Calculated properties

La5Au2N2 in Ima2; r2SCAN+rVV10; 5d orbital population per La atom (occupied states): 1.9; La 5d-band center vs. E_F (occupied states): -2.15 eV; 4f orbital population per La atom (occupied states): 0.2; La 4f-band center vs. E_F (occupied states): -2.28 eV; 5d orbital population per Au atom (occupied states): 9.5; Au 5d-band center vs. E_F (occupied states): -4.92 eV
Sr2AgHgCdV3O12 in Ibca; HSE; calculated band-gap energy: 3.58 eV
WO3 (tungsten trioxide) in R-3c, #167, (11-20) surface, terminated by half a layer of W, with O beneath, from the bulk band edges; r²SCAN; surface ionization potential (IP): 8.46 eV
ordered Hf0.5Zr0.5Ga3 in P4/mmm, #123; r²SCAN; Fermi-level density of states g(E_F) in the presence of SOC: 0.40 per eV per atom
brookite titanium dioxide in Pbca, #61; r²SCAN; directionally averaged linear thermal expansion coefficient α_L at 1000 K: 7.9 ×10⁻⁶ K⁻¹; directionally averaged linear thermal expansion coefficient α_L at 1300 K: 8.0 ×10⁻⁶ K⁻¹
La6TeO12 in R-3; r²SCAN; electron polaron coupling constant α: 3.05; binding energy of the electron polaron: 197 meV; electron polaron effective mass: 2.2 m0; effective LO phonon energy ħω_LO: 62 meV
NH4GdP4O12 in C2/c, #15; HSE; calculated band-gap energy: 7.52 eV
Er3Si5/Si(001) Schottky contact, with segregated Se; r2SCAN with HSE06 band edges (remark: this method failed a lab check: a barrier's change on adding atoms; 4f levels left out); n-type barrier height: 0.223 eV; p-type barrier height: 0.896 eV
tetragonal spinel manganese orthotitanate; r2SCAN+U; energy above hull (E_hull): 0.0 meV atom⁻¹; theoretical density: 4.51 g/cc [lab value: density 4.49 g/cm³ (α)]
η-carbide-type Ti4Cu2O; r²SCAN; unscreened Drude plasma energy: 1.87 eV; lowest volume plasmon energy E_p: 15.50 eV; solar-weighted absorptance of an optically thick sample: 45 %; fraction of daylight transmitted by a 10-nm-thick film: 22 %; average imaginary part of the interband relative permittivity (800–2500 nm): 34
KLuBeF6 in P21/m; r²SCAN; m_e*[010]: 0.58 m0; effective mass of electrons at an angle of 2° to [101]: 0.59 m0; effective mass of electrons at an angle of 4° to [10−1]: 0.65 m0
Ti(0001)/sinoite-structured Si2N2O(010); r2SCAN+rVV10; film–substrate separation: 1.58 Å
RhSi/Si(001) Schottky contact, with segregated Bi; r²SCAN; specific interface energy γ_i: 1.41 J m⁻²
triclinic silver dimolybdate, Fe atom occupying a Mo lattice site, site 2i at 0.33 0.32 0.75; r2SCAN with HSE06 band edges; (-/2-) defect level above the top of the valence band: 2.07 eV; (2-/3-) defect level above the top of the valence band: 2.45 eV
NbIrNi4 in F-43m, #216; GGA-PBEsol; electronic density of states near the Fermi level (within about 0.4 eV): 1.130 states/eV per atom
thiospinel CuZr2S4; r²SCAN; average Bader volume of Cu: 13.9 Å3; average Bader volume of Zr: 12.9 Å3; average Bader volume of S: 25.3 Å3